Compound, Symmetry, Case, Functional, Remark, Result
amorphous silicon magnesium oxide (Si0.65Mg0.35O1.65), -, -, r2SCAN+rVV10, a learned potential made the glass; this method failed its lab check; its conductivities tend to be low, 600 K thermal conductivity by the Allen-Feldman (AF) method 1.18 W/(m K)
O8 Ra2 Sr1 V2, #160, -, r2SCAN shifted to the HSE06 gap, -, refractive index at 589 nm (E ⊥ c) 1.99; RI at 589 nm (along c) 2.01
orthorhombic Ti3Sn, -, -, HISS+SOC, -, D(E) averaged from about 0.4 eV below to about 0.4 eV above E_F 0.675 states/eV per atom
La1 Ni2 Sn1, #166, -, DFT-PBEsol, -, "lowest zone-center optical phonon frequency (negative if imaginary) 77.02 1/cm; ρ_ab (phonon-limited, 300 K) 23.69 μΩ cm; phonon-limited electrical resistivity ρ_c at room temperature 68.33 μΩ cm; λ_ep 0.543; electron mean free path at room temperature 4.312 nm"
La2 Ni1 S1, #63, -, DFT (r2SCAN), -, "ħω_p 3.09 eV; √⟨v_F²⟩ 3.50 ×10⁵ m/s; ρ·λ 19.2 ×10⁻¹⁶ Ω m²; ħω_p,min 1.73 eV; ω_p,max 3.79 eV; resistivity–mean free path product along the best axis 13.0 ×10⁻¹⁶ Ω m²"
Sb2 Sn1 Sr1, #140, -, r2SCAN+rVV10, -, ε_1 at 633 nm 17; imaginary part of the dielectric constant at a wavelength of 633 nm 21
Ge1 Pb1 Pd6 Sc1, #174, -, WC, -, D(E) averaged from about 0.4 eV below to about 0.4 eV above E_F 0.346 states/eV per atom
As1 Ba1 Mn1, #129, -, HSE06+D3(BJ), doubtful: it relaxed to a cell whose proportions differ from the given one's by over 8%, lowest zone-center optical phonon frequency (negative if imaginary) 62.39 1/cm
O6 Sb2 W1, #2, -, r2SCAN + SOC, -, intrinsic Seebeck coefficient at 900 K -444 μV K⁻¹
Co1 S2 Ti1, #162, -, DFT-PBEsol, doubtful, calculated band-gap energy 0.00 eV
Co4 Fe1 Mn1, #191, uniaxial strain ε = -2.4% along [0001], SevenNet-0 (machine-learned potential), -, energy difference ΔE with respect to the unstrained lattice 5.396 meV/atom; uniaxial stress σ (positive in tension) -6.532 GPa
Ac1 Cs1 O2, #166, -, r2SCAN shifted to the HSE06 gap, -, n_∞ 1.88; electronic part of the relative permittivity (ε_el) 3.55; real refractive index (589 nm) 1.92; optical anisotropy Δn in the long-wavelength limit 0.045; birefringence Δn at 589 nm 0.050; Abbe number V_d 35
Ba1 Ca1 N4, #5, -, DFT (r2SCAN), -, average volume per atom 15.7 Å3/atom
SrCuSF, P4/nmm, -1.2% uniaxial strain along [001], DFT-PBEsol, -, median energy of optical transitions 5.900 eV; energy difference ΔE with respect to the unstrained lattice 0.603 meV/atom; uniaxial stress σ (positive in tension) -0.858 GPa
Be6 Cs1 P15 Si9, #63, -, hybrid DFT (HSE06), -, calculated band-gap energy 1.64 eV
Sr5Si2N6, C2/c, electrons, r2SCAN + SOC, -, 600 K Seebeck coefficient when doped to 1e+18 carriers per cubic centimeter -475 μV K⁻¹; 600 K Seebeck coefficient when doped to 1e+19 carriers per cubic centimeter -280 μV K⁻¹; 600 K Seebeck coefficient when doped to 1e+20 carriers per cubic centimeter -108 μV K⁻¹
Br10 O1 Ta2 Te4, #2, -, r2SCAN+rVV10, -, hull distance 4 meV/atom; cohesive energy of the solid 3.53 eV/atom; density ρ 5.30 g/cm3; formation energy with SOC -0.917 eV/atom
SrGeS2, Pm, at 300 K, DFT (r2SCAN), -, κ_L along a 2.3 W/(m K); κ_lat (b axis) 2.9 W/(m K); lattice thermal conductivity κ_l in the c direction 2.5 W/(m K)
Nb2 S6 Se4 Sn3, #1, -, HSE06+D3(BJ), -, calculated largest gap near E_F 0.408 eV; calculated occupied-unoccupied gap 0.408 eV
amorphous Si58Al42 oxide, -, -, r2SCAN+rVV10, a learned potential made the glass, harmonic phonon specific heat at 100 K 0.260 J/g·K; harmonic phonon specific heat at 150 K 0.418 J/g·K; harmonic phonon specific heat at 200 K 0.552 J/g·K; harmonic phonon specific heat at 250 K 0.664 J/g·K; harmonic phonon specific heat at room temperature 0.757 J/g·K; harmonic phonon specific heat at 400 K 0.895 J/g·K
Sr4CdSi, P21/m, -, DFT (r2SCAN), -, formation energy per atom -0.32 eV/atom
ZnS, P63mc, -, DFT (r2SCAN), -, max. longitudinal piezo coefficient e 0.16 C/m²; maximum longitudinal piezoelectric strain coefficient 1.6 pC/N; largest shear component of the piezoelectric strain tensor 2.5 pC/N; magnitude of d_h 0.0 pC/N; effective g_33 along the optimum direction 20.5 mV m/N; highest electromechanical coupling constant K² (thickness mode) 0.2 %
Bi1 Nb1 O4, #88, n-type conduction, r2SCAN + SOC, -, 600 K Seebeck coefficient when doped to 1e+18 carriers per cubic centimeter -801 μV K⁻¹; 600 K Seebeck coefficient when doped to 1e+19 carriers per cubic centimeter -602 μV K⁻¹; 600 K Seebeck coefficient when doped to 1e+20 carriers per cubic centimeter -404 μV K⁻¹; 600 K Seebeck coefficient when doped to 1e+21 carriers per cubic centimeter -206 μV K⁻¹
At1 S4 Ta1, #2, -, r2SCAN+rVV10, -, ⟨V_Bader⟩(Ta) 12.1 Å3; ⟨V_Bader⟩(S) 25.1 Å3; ⟨V_Bader⟩(At) 44.1 Å3
Ga1 O4 Sb1, #109, -, DFT (r2SCAN), -, formation energy per atom -1.80 eV/atom
ScSeS, P-1, electrons, HSE06 + SOC, -, maximum power factor per unit relaxation time (PF/τ) at room temperature 44 ×10¹⁰ W/(m K² s); maximum power factor per unit relaxation time (PF/τ) at 600 K 68 ×10¹⁰ W/(m K² s); maximum power factor per unit relaxation time (PF/τ) at 900 K 77 ×10¹⁰ W/(m K² s)
zinc-blende BAs, -, "cobalt diffusing interstitially, singly positive, unpaired electrons: 2", hybrid DFT (HSE06), this method missed its lab check, E_m (3D) 2.00 eV
Ca2PI (0001) covered by Ni (111), -, -, r2SCAN+rVV10, -, minimum interfacial distance 2.55 Å; dipole-induced potential shift at the interface 0.683 eV
Cs1 Ni1 S3 U1, #63, -, r2SCAN+rVV10, -, per-atom electron population of the occupied Cs(5p) states 6.0; normalized first moment of the occupied Cs 5p projected density of states about E_F -9.02 eV; per-atom electron population of the occupied Ni(3d) states 8.8; normalized first moment of the occupied Ni 3d projected density of states about E_F -1.76 eV; per-atom electron population of the occupied U(6d) states 2.7; per-atom electron population of the occupied U(5f) states 2.9
La7 N2 Sn3, #65, -, DFT (r2SCAN), -, EFG tensor eigenvalue V_zz for N -1.62 ×10²¹ V/m²; EFG asymmetry parameter η at the N site 0.63; magnitude of the N quadrupole coupling constant 0.801 MHz; frequency of the uppermost N NQR line 0.726 MHz
Cu1 Ga1 Mg1 Y1, #216, -, PET-MAD-S 1.6 (machine-learned potential), without LO-TO splitting, top zone-centre optical mode 223 1/cm
Cu1 Hf1 Se3 Tl1, #63, at a temperature of 300 K, DFT (r2SCAN), -, frequency ω at which the normalized cumulative κ_L of 100 nm grains reaches 50% 62 1/cm; frequency ω at which the normalized cumulative κ_L of 100 nm grains reaches 90% 130 1/cm